Rb3TaTe4 (#217), (001) biaxial strain, ε_∥ = +3.6%, ε_⊥ = 0 by SevenNet-0 (machine-learned potential) -> elastic strain energy 6.395 meV atom⁻¹, average in-plane stress (tensile positive) 0.573 GPa
Rb2GeBr2I2 (#139), (001) biaxial strain, ε_∥ = +2%, ε_⊥ = 0 by PET-OMat-S (machine-learned potential) -> elastic strain energy 3.781 meV atom⁻¹, average in-plane stress (tensile positive) 0.689 GPa
Ga2TeSe (P-6m2), +1.2% uniaxial strain along [11-20] by rVV10 -> elastic strain energy 0.810 meV atom⁻¹, stress along the uniaxial loading direction (positive for tension) 0.755 GPa
Ag6AsPS8 (#6), uniaxial [100] strain of -1.6% by PBEsol -> elastic strain energy 0.823 meV atom⁻¹, stress along the uniaxial loading direction (positive for tension) -0.634 GPa